Computed values

Q: What does PET-OMat-S (machine-learned potential) give for Mn2 Zn3 Zr1 in P4/mmm?
A: The unit cell volume is 92.33 Å³ and the number of atoms in the cell is 6.

Task: estimate the DFT-r2SCAN result for Eu1 Ge2 Zn2 in I4/mmm.
Answer: unit-cell volume (Z = 2) 195.3 Å³

Task: estimate the DFT-r2SCAN result for Zr7TaCo2Ni2 in Cmm2.
Answer: unit cell volume (Z = 2) 427.4 Å³

Task: estimate the DFT-HSE06 result for Nb1 Ni2 in Cmcm (remark: doubtful).
Answer: volume of the unit cell (12 atoms) 154.5 Å³